Calculated properties

compound, space group, functional, remark, result
trigonal VW₂, P-3m1, r²SCAN, -, cell volume (Z = 1) 45.00 Å³; volume per atom 15.00 Å³
AgScSSe, Cc, LDA, -, cell volume 384.5 Å³; number of atoms in the cell 16
hexagonal Y₂CTe, P6₃/mmc, r²SCAN, -, cell volume (Z = 2) 179.6 Å³
tetragonal Co₂CuAl, P4/mmm, GGA-PBEsol, -, cell volume (Z = 1) 44.04 Å³
hexagonal Os₂N, P6₃/mmc, r²SCAN, -, cell volume 67.86 Å³; number of atoms in the cell 6
triclinic Li₄B₄TeSSe₆, P1, r²SCAN, -, cell volume 287.0 Å³; number of formula units Z 1
tetragonal CeAuAl₃, I4mm, r²SCAN, -, cell volume (10 atoms) 203.7 Å³
CoRhAl, F-43m, PET-OMat-S (machine-learned potential), -, cell volume 189.0 Å³; number of formula units Z 4; volume per atom 15.75 Å³
tetragonal MgScAl₆, P4/mmm, r²SCAN, -, cell volume (8 atoms) 137.4 Å³
β-Al₂TiO₅, -, r²SCAN, -, cell volume (Z = 4) 324.7 Å³
hexagonal In₂ZrC, P6₃/mmc, PET-OMAD-S (machine-learned potential), doubtful: it relaxed to a cell whose proportions differ from the given one's by over 8%, cell volume 147.0 Å³; number of atoms in the cell 8
AgMgRhBr6, Fdd2, r2SCAN+rVV10, -, cell volume 1894 Å³; number of formula units Z 8
hexagonal Ti₄AuGaC₂, P-6m2, r²SCAN, -, cell volume (Z = 1) 109.8 Å³
rhombohedral V₆Rh₁₂Zn, R-3, r²SCAN, -, "cell volume (hexagonal axes, 57 atoms) 773.5 Å³"
CsCl-type YCu, -, r²SCAN, -, cell volume 41.54 Å³; number of atoms in the cell 2
NiAs-type MgTe, -, r²SCAN, -, cell volume (Z = 2) 105.1 Å³
orthorhombic AgInTeSe, I2₁2₁2₁, WC, -, cell volume (Z = 4) 491.4 Å³; volume per atom 30.71 Å³
monoclinic Ni₂AuAl₅, P2, SevenNet-l3i5 (machine-learned potential), -, cell volume 113.9 Å³; number of formula units Z 1; volume per atom 14.23 Å³
tetragonal BiTh₃Te₂, P4/mmm, r2SCAN+rVV10, -, cell volume (6 atoms) 173.8 Å³; volume per atom 28.96 Å³
LaNiIn2, Cmcm, r²SCAN, -, cell volume 1811 Å³; number of atoms in the cell 80; volume per atom 22.64 Å³
cubic NiCuAs, F-43m, r²SCAN, -, cell volume (Z = 4) 167.2 Å³
monoclinic RuWO₆, P2/m, r2SCAN+rVV10, -, cell volume 191.4 Å³; number of formula units Z 2
monoclinic Ni₃ZnAg₂Cu₉, Cm, GGA-PBEsol, -, cell volume 360.0 Å³; number of formula units Z 2
rhombohedral Pt₂Pb₃Se₂Te₃, R3m, r²SCAN, -, cell volume (hexagonal axes) 797.7 Å³; number of formula units Z 3